Within DFT (r2SCAN), Ra$_3$SrCa$_2$W$_2$O$_{12}$ in #146 is found to have a W–O nearest-neighbor distance of 1.93 Å, a Ca–O nearest-neighbor distance of 2.30 Å, a Sr–O nearest-neighbor distance of 2.65 Å and a Ra–O nearest-neighbor distance of 2.82 Å.
Within r2SCAN+U, SrNpF6 in Fm-3m is found to have a Np–F nearest-neighbor distance of 2.17 Å and a Sr–F nearest-neighbor distance of 2.42 Å.
LiAcPt$_2$Ge$_2$ in #164 was studied in DFT (r2SCAN), where its Pt–Ge nearest-neighbor distance equals 2.52 Å, its Li–Ge nearest-neighbor distance equals 2.82 Å and its Ac–Pt nearest-neighbor distance equals 3.37 Å.
ScFe$_2$C$_2$ in #70 was studied in DFT (r2SCAN), where its Fe–C nearest-neighbor distance equals 1.83 Å and its Sc–C nearest-neighbor distance equals 2.43 Å.
Within r2SCAN+rVV10, BaAu$_2$Bi$_2$ in #11 is found to have an Au–Bi nearest-neighbor distance of 2.79 Å and a Ba–Au nearest-neighbor distance of 3.37 Å.
Within r2SCAN+rVV10, Cs$_3$AcSb$_2$O$_6$ in #164 is found to have a Sb–O nearest-neighbor distance of 1.94 Å, an Ac–O nearest-neighbor distance of 2.49 Å and a Cs–O nearest-neighbor distance of 3.19 Å.
Within DFT (r2SCAN), CaAu4InGa2 in R-3m is found to have an Au–Ga nearest-neighbor distance of 2.56 Å, an Au–In nearest-neighbor distance of 2.89 Å and a Ca–Au nearest-neighbor distance of 3.14 Å.
L12 YIn$_3$ was studied in DFT (r2SCAN), where its Y–In nearest-neighbor distance equals 3.26 Å.
PON in #145 was studied in DFT (r2SCAN), where its P–N nearest-neighbor distance equals 1.56 Å and its P–O nearest-neighbor distance equals 1.58 Å.
Within r2SCAN+U, CaMnO$_3$ in #139 is found to have a Mn–O nearest-neighbor distance of 1.88 Å and a Ca–O nearest-neighbor distance of 2.28 Å.
Within DFT (r2SCAN), LaAgGa in #44 is found to have an Ag–Ga nearest-neighbor distance of 2.73 Å and a La–Ga nearest-neighbor distance of 3.18 Å.
Within r2SCAN+rVV10, C$_{14}$H$_{12}$N$_2$O$_4$ in #2 is found to have a H–O nearest-neighbor distance of 1.02 Å, a C–H nearest-neighbor distance of 1.08 Å, a C–O nearest-neighbor distance of 1.23 Å, a C–N nearest-neighbor distance of 1.34 Å and a first-neighbor distance r(C–C) of 1.39 Å.
C$_{11}$H$_7$ClO$_3$ in #2 was studied in r2SCAN+rVV10, where its C–H nearest-neighbor distance equals 1.08 Å, its C–O nearest-neighbor distance equals 1.22 Å, its first-neighbor distance r(C–C) equals 1.36 Å and its C–Cl nearest-neighbor distance equals 1.74 Å.
Within r2SCAN+U, CdMnV$_2$O$_7$ in #5 is found to have a V–O nearest-neighbor distance of 1.69 Å, a Mn–O nearest-neighbor distance of 2.14 Å and a Cd–O nearest-neighbor distance of 2.22 Å.
La$_2$Pt$_3$AgGa$_4$ in #115 was studied in DFT (r2SCAN), where its Pt–Ga nearest-neighbor distance equals 2.49 Å, its Ag–Ga nearest-neighbor distance equals 2.58 Å and its La–Pt nearest-neighbor distance equals 3.31 Å.
Zr$_4$Ru in #87 was studied in DFT (r2SCAN), where its Zr–Ru nearest-neighbor distance equals 2.82 Å.
C13H8I2O in Ccc2 was studied in r2SCAN+rVV10, where its C–H nearest-neighbor distance equals 1.08 Å, its C–O nearest-neighbor distance equals 1.23 Å, its first-neighbor distance r(C–C) equals 1.39 Å and its C–I nearest-neighbor distance equals 2.10 Å.
Zr$_3$AgGa$_3$ in #12 was studied in DFT (r2SCAN), where its first-neighbor distance r(Ga–Ga) equals 2.42 Å, its Ag–Ga nearest-neighbor distance equals 2.50 Å and its Zr–Ga nearest-neighbor distance equals 2.80 Å.
TiNbTe$_4$ in #10 was studied in r2SCAN+rVV10, where its Ti–Te nearest-neighbor distance equals 2.77 Å and its Nb–Te nearest-neighbor distance equals 2.80 Å.
Hf$_8$Ni$_{21}$ in #2 was studied in DFT (r2SCAN), where its first-neighbor distance r(Ni–Ni) equals 2.35 Å and its Hf–Ni nearest-neighbor distance equals 2.56 Å.
Within DFT (r2SCAN), Y$_2$AgAu$_4$Al$_3$ in #115 is found to have an Au–Al nearest-neighbor distance of 2.43 Å, an Ag–Au nearest-neighbor distance of 2.69 Å and an Y–Au nearest-neighbor distance of 3.22 Å.
Within DFT (r2SCAN), Sc2MgHf2 in P-3m1 is found to have a first-neighbor distance r(Hf–Hf) of 3.09 Å, a Sc–Hf nearest-neighbor distance of 3.16 Å and a first-neighbor distance r(Mg–Mg) of 3.23 Å.
NaUVO$_5$ in #15 was studied in r2SCAN+U, where its V–O nearest-neighbor distance equals 1.77 Å, its U–O nearest-neighbor distance equals 2.11 Å and its Na–O nearest-neighbor distance equals 2.35 Å.
La$_2$RhAu in #166 was studied in DFT (r2SCAN), where its La–Rh nearest-neighbor distance equals 2.90 Å and its La–Au nearest-neighbor distance equals 3.16 Å.
Within DFT (r2SCAN), Ca$_5$Rh$_2$ in #12 is found to have a first-neighbor distance r(Rh–Rh) of 2.76 Å and a Ca–Rh nearest-neighbor distance of 2.80 Å.
C$_4$H$_4$CdN$_4$O$_6$ in #14 was studied in r2SCAN+rVV10, where its C–H nearest-neighbor distance equals 1.08 Å, its O–N nearest-neighbor distance equals 1.23 Å, its C–N nearest-neighbor distance equals 1.33 Å and its Cd–N nearest-neighbor distance equals 2.32 Å.
Sc$_4$GeSe$_3$ in #139 was studied in DFT (r2SCAN), where its Sc–Ge nearest-neighbor distance equals 2.64 Å and its Sc–Se nearest-neighbor distance equals 2.73 Å.
Ti$_3$TaRh$_2$ in #123 was studied in DFT (r2SCAN), where its Ti–Rh nearest-neighbor distance equals 2.66 Å and its Ti–Ta nearest-neighbor distance equals 2.80 Å.
Within DFT (r2SCAN), HoAgS2 in P43212 is found to have an Ag–S nearest-neighbor distance of 2.50 Å and a Ho–S nearest-neighbor distance of 2.71 Å.
Hf3RhCu2 in Cmmm was studied in DFT (r2SCAN), where its Hf–Cu nearest-neighbor distance equals 2.78 Å and its Hf–Rh nearest-neighbor distance equals 2.80 Å.
Within DFT (r2SCAN), Ca$_2$RhVO$_6$ in #14 is found to have a V–O nearest-neighbor distance of 1.87 Å, a Rh–O nearest-neighbor distance of 2.01 Å and a Ca–O nearest-neighbor distance of 2.31 Å.
Within DFT (r2SCAN), Y$_3$IrAl$_3$Ge$_2$ in #189 is found to have an Ir–Al nearest-neighbor distance of 2.64 Å, an Al–Ge nearest-neighbor distance of 2.76 Å and an Y–Ir nearest-neighbor distance of 2.88 Å.